First-principles data

Compound & Space group & Case & Functional & Remark & Result \\
\hline
LaZnGe & P6_3/mmc, #194 & - & DFT (r2SCAN) & - & elastic constant C11 153 GPa; elastic constant C12 33.7 GPa; elastic constant C13 53.8 GPa; elastic constant C33 95.2 GPa; elastic constant C44 60.3 GPa \\
boron thiophosphate & P222, #16 & - & r2SCAN+rVV10 & - & B–S nearest-neighbor distance 1.93 Å; P–S nearest-neighbor distance 2.05 Å \\
CeEuCu4Si4 & P4/mmm, #123 & - & DFT (r2SCAN) & - & number of electrons in occupied 4f states per Eu atom 6.7; mean energy of the filled europium 4f states measured from the Fermi level -0.35 eV; number of electrons in occupied 3d states per Cu atom 9.7; mean energy of the filled copper 3d states measured from the Fermi level -3.66 eV; number of electrons in occupied 3p states per Si atom 3.1; mean energy of the filled silicon 3p states measured from the Fermi level -3.27 eV \\
Cu2ZnSiSe4 & Pmn21 & self-trapped hole & DFT (r2SCAN) & no self-trapped carrier was found & trapping energy 0.00 eV \\